Calculated properties

formula; space group; method; result
CsZnInBr5Cl; P1, no. 1; PBEsol; volume of the unit cell (Z = 1) 317.8 Å³
W3Sn; Pm-3n, no. 223; SG4; "cell volume V (Z = 2) 132.3 Å³; volume per atom 16.54 Å³"
TiHfO4; Cmmm; revTPSS; "conventional cell volume (12 atoms) 139.0 Å³; volume per atom 11.58 Å³"
SbNbS4; P-6m2, no. 187; LDA; "unit cell volume 116.6 Å³; number of atoms in the cell 6"
Pb6S5Se; C2/m; r2SCAN; "unit-cell volume (24 atoms) 651.1 Å³; volume per atom 27.13 Å³"
NpSn2F8; C2/m, no. 12; r2SCAN+rVV10; "unit cell volume 312.8 Å³; number of formula units Z 2"
Sr2HfPbO6; I4/m, no. 87; PBEsol; cell volume (20 atoms) 280.4 Å³
Ho2MgO4; Fd-3m, no. 227; HSE06; unit cell volume (56 atoms) 789.0 Å³
BaGe7P12; R-3, no. 148; r2SCAN+rVV10; "conventional cell volume (hexagonal axes) 1527 Å³; number of formula units Z 3"
Mn2O3; P2_1/c, no. 14; r2SCAN; "unit cell volume (Z = 4) 212.2 Å³; volume per atom 10.61 Å³"
Sr2TiTaO6; P4/mmm; PBEsol; unit cell volume (Z = 1) 124.6 Å³
Mg7In; Fm-3m, no. 225; SOGGA; cell volume (32 atoms) 716.8 Å³